When a SiC (110) (F-43m)/cubic ScNiBi (110) junction is calculated with r2SCAN+rVV10, the ideal work of separation is 2.58 J/m^2, the shortest film–substrate distance is 2.02 angstrom and the interface dipole Δ is 1.08 eV.
When a tetragonal Nb3Si2 (100)/tetragonal CuAlS2 (101) junction is calculated with r2SCAN+rVV10 (remark: this method failed a lab check: work of separation), the ideal work of separation is 2.32 J/m^2.
We ran r2SCAN+rVV10 on a cubic ScB12 (110)/rhombohedral ZnPtF6 (01-12) junction (remark: this method failed a lab check: work of separation) and found that its ideal work of separation is 2.58 J/m^2.
We ran r2SCAN+rVV10 on a cubic LaB6 (111)/hexagonal ZnO (11-20) junction (remark: this method failed a lab check: work of separation) and found that its ideal work of separation is 1.41 J/m^2.